r²SCAN+U run on CaVAlO₄ (Pnma, #62), random substitutional alloy finished: average sphere-integrated spin moment magnitude per V atom = 1.50 Bohr magnetons
r²SCAN+U run on Ca0.625La0.375VO3 (Pnma), random alloy finished: average sphere-integrated spin moment magnitude per V atom = 1.03 Bohr magnetons
r²SCAN run on Gd₀.₂₅Y₀.₇₅AlO₃ (Pnma, #62), random substitutional alloy finished: average sphere-integrated spin moment magnitude per Gd atom = 6.86 Bohr magnetons
r²SCAN run on Pd₀.₂₅₄Pt₀.₇₄₆ (Fm3̄m, #225), random substitutional alloy finished: average sphere-integrated spin moment magnitude per Pt atom = 0.29 Bohr magnetons, average sphere-integrated spin moment magnitude per Pd atom = 0.25 Bohr magnetons